Calculated properties

[r²SCAN] Ag2Zn3O4 in Pmmm: total spin moment = 0.00 μB/formula unit
[HSEsol] triclinic Cd8GeHg3S12 in P1: magnetic moment = 0.00 μB per formula unit
[r²SCAN] tetragonal CsCuO in I4/mmm: total magnetic moment = 0.00 μB per formula unit
[r²SCAN] rhombohedral Al2Ca3O6 in R3c: magnetic moment = 0.00 μB per formula unit
[r²SCAN] cubic Pd9Sn7Zr8 in F-43m: magnetic moment per formula unit = 0.00 μB
[HSE] tetragonal BeP2Zn2 in I-42d: magnetic moment = 0.00 μB per formula unit
[r²SCAN] triclinic AlH8Li2Pu in P-1: net moment per formula unit = 0.00 μB
[r²SCAN] orthorhombic Sc6Si in Cmcm: magnetic moment per formula unit = 0.00 μB
[r²SCAN] orthorhombic AlCdF7Sr in Pnma: total magnetization = 0.00 μB per formula unit
[r2SCAN+rVV10] realgar (As4S4): total magnetization = 0.00 μB per formula unit
[r²SCAN] rhombohedral LuNpO4 in R-3m: total spin moment = 2.00 μB per formula unit
[r²SCAN] triclinic Al3As2BeLiS8Zn5 in P1: total spin moment = 0.00 μB per formula unit